Simulation summary

Crystal  Space group  Method  Result
Tl2SeO3  C2/m  r2SCAN+rVV10  nearest-neighbour bond length d(Se–O) 1.69 Å; nearest-neighbour bond length d(Tl–O) 2.47 Å
C12H34Cl2N2O2  P-1  r2SCAN+rVV10  nearest-neighbour bond length d(H–O) 0.98 Å; nearest-neighbour bond length d(C–H) 1.09 Å; nearest-neighbour bond length d(C–N) 1.49 Å; nearest-neighbour bond length d(H–Cl) 2.14 Å
La2Rh5B4  Fmmm, No. 69  r²SCAN  nearest-neighbour bond length d(Rh–B) 2.13 Å; nearest-neighbour bond length d(La–B) 3.05 Å
lanthanum scandium oxide  P6_3/mmc, No. 194  r²SCAN  nearest-neighbour bond length d(Sc–O) 2.02 Å; nearest-neighbour bond length d(La–O) 2.41 Å
CsBaPaO4  I4mm  r²SCAN  nearest-neighbour bond length d(Pa–O) 2.08 Å; nearest-neighbour bond length d(Ba–O) 2.78 Å; nearest-neighbour bond length d(Cs–O) 2.79 Å
Cu3AuZn4  P4/mmm, No. 123  r²SCAN  nearest-neighbour bond length d(Cu–Zn) 2.56 Å; nearest-neighbour bond length d(Au–Zn) 2.69 Å
Bi2TeSeI2  Pm, No. 6  r2SCAN+rVV10  nearest-neighbour bond length d(Bi–Se) 2.83 Å; nearest-neighbour bond length d(Bi–Te) 3.02 Å; nearest-neighbour bond length d(Bi–I) 3.25 Å
Rh2SnP  Pmmn, No. 59  r²SCAN  nearest-neighbour bond length d(Rh–P) 2.32 Å; nearest-neighbour bond length d(Rh–Sn) 2.77 Å
NaInTeSe  Cc  r2SCAN+rVV10  nearest-neighbour bond length d(In–Se) 2.58 Å; nearest-neighbour bond length d(In–Te) 2.79 Å; nearest-neighbour bond length d(Na–Se) 2.91 Å
Ca3RuC4  C2/m, No. 12  r²SCAN  shortest C–C bond length 1.29 Å; nearest-neighbour bond length d(Ru–C) 2.00 Å; nearest-neighbour bond length d(Ca–C) 2.55 Å
AgBi2Se3F  P21/m  r²SCAN  nearest-neighbour bond length d(Bi–F) 2.38 Å; nearest-neighbour bond length d(Ag–Se) 2.84 Å; nearest-neighbour bond length d(Bi–Se) 2.88 Å
RbIn2Sn2Cl7  Imm2, No. 44  r2SCAN+rVV10  nearest-neighbour bond length d(Sn–Cl) 2.54 Å; nearest-neighbour bond length d(In–Cl) 2.82 Å; nearest-neighbour bond length d(Rb–Cl) 3.48 Å
La6CoRh2  P2_1/c, No. 14  r²SCAN  nearest-neighbour bond length d(La–Co) 2.62 Å; nearest-neighbour bond length d(La–Rh) 2.83 Å
Ag(NH3)2F·2NH3  Pnna, No. 52  r2SCAN+rVV10  nearest-neighbour bond length d(N–H) 1.01 Å; nearest-neighbour bond length d(H–F) 1.84 Å; nearest-neighbour bond length d(Ag–N) 2.09 Å
C20H20Cl4I2N4  P-1  r2SCAN+rVV10  nearest-neighbour bond length d(C–H) 1.08 Å; nearest-neighbour bond length d(C–N) 1.34 Å; shortest C–C bond length 1.38 Å; nearest-neighbour bond length d(C–Cl) 1.73 Å; nearest-neighbour bond length d(C–I) 2.15 Å
Y2Pd3CuSi4  P-4m2  r²SCAN  nearest-neighbour bond length d(Pd–Si) 2.41 Å; nearest-neighbour bond length d(Cu–Si) 2.43 Å; nearest-neighbour bond length d(Y–Si) 3.12 Å
NiGa2Se4  P1  r²SCAN  nearest-neighbour bond length d(Ni–Se) 2.38 Å; nearest-neighbour bond length d(Ga–Se) 2.41 Å
Rb2Na2SeS  P4mm, No. 99  r2SCAN+rVV10  nearest-neighbour bond length d(Na–S) 2.82 Å; nearest-neighbour bond length d(Na–Se) 2.89 Å; nearest-neighbour bond length d(Rb–S) 3.36 Å; nearest-neighbour bond length d(Rb–Se) 3.42 Å
PbCdOF2  Cmcm  r2SCAN+rVV10  nearest-neighbour bond length d(Cd–O) 2.17 Å; nearest-neighbour bond length d(Pb–O) 2.33 Å; nearest-neighbour bond length d(Cd–F) 2.35 Å
Sc2Pt4GaSn  Amm2, No. 38  r²SCAN  nearest-neighbour bond length d(Pt–Ga) 2.60 Å; nearest-neighbour bond length d(Pt–Sn) 2.65 Å; nearest-neighbour bond length d(Sc–Pt) 2.82 Å
NdRh3Si2  P6/mmm, No. 191  r²SCAN  nearest-neighbour bond length d(Rh–Si) 2.43 Å; nearest-neighbour bond length d(Nd–Si) 3.22 Å
K3Ag3Sb2  R-3m, No. 166  r2SCAN+rVV10  nearest-neighbour bond length d(Ag–Sb) 2.72 Å; nearest-neighbour bond length d(K–Sb) 3.50 Å
Cu4Zn4Al  I4/mmm, No. 139  r²SCAN  nearest-neighbour bond length d(Cu–Zn) 2.57 Å; nearest-neighbour bond length d(Cu–Al) 2.61 Å
cobalt phosphoselenide  Pmn2_1, No. 31  r²SCAN  nearest-neighbour bond length d(Co–P) 2.24 Å; nearest-neighbour bond length d(P–Se) 2.34 Å